Computed values

| Crystal | Space group | Theory | Result |
|---|---|---|---|
| TaV | Pm-3m | r2SCAN meta-GGA | cell volume V (Z = 1) 31.41 Å³ |
| trigonal BaSr | P3̄m1 | r2SCAN-L | cell volume V 239.4 Å³; number of formula units Z 2 |
| orthorhombic BO₃Rb₃ | Cmcm | r2SCAN meta-GGA | cell volume V 629.2 Å³; number of atoms in the cell 28 |
| rhombohedral CNTaZr | R3m | DFT (PBE) | cell volume V (hexagonal axes) 141.1 Å³; number of atoms in the cell 12 |
| hexagonal BPd₄Sr | P6/mmm | r2SCAN meta-GGA | cell volume V (Z = 2) 199.8 Å³ |
| defect chalcopyrite In₂Se₄Zn | - | DFT (PBEsol) | cell volume V (14 atoms) 371.0 Å³ |
| triclinic GeO₈Si₂Sn | P1 | DFT (PBE) | cell volume V 196.8 Å³; number of atoms in the cell 12 |
| monoclinic Hf₂InTe₄ | P2/m | DFT (PBEsol) | cell volume V (7 atoms) 222.3 Å³ |
| hexagonal CuTe₂Zr₆ | P6̄2m | DFT (PBEsol) | cell volume V (9 atoms) 187.3 Å³ |
| rhombohedral O₃W | R3̄c | SevenNet-l3i5 (machine-learned potential) | cell volume V (hexagonal axes) 342.3 Å³; number of formula units Z 6; volume per atom 14.26 Å³ |
| KIBr | C2/m | r2SCAN meta-GGA | cell volume V 533.9 Å³; number of atoms in the cell 12 |
| HfOSe | P4/nmm | HSE06 hybrid DFT | cell volume V (6 atoms) 86.64 Å³; volume per atom 14.44 Å³ |
| Ti8Mo2NiPt | I4/mmm | PET-OMAD-S (machine-learned potential) | cell volume V 365.8 Å³; number of formula units Z 2 |
| monoclinic Co₃O₆Y | C2/m | r2SCAN meta-GGA | cell volume V (Z = 2) 214.6 Å³ |
| AlB2-type B₂Ta | P6/mmm | DFT (PBE) | cell volume V (Z = 1) 27.70 Å³ |
| Ba2HfZrO6 | P4/mmm | PET-MAD-S 1.6 (machine-learned potential) | cell volume V 147.0 Å³; number of formula units Z 1; volume per atom 14.70 Å³ |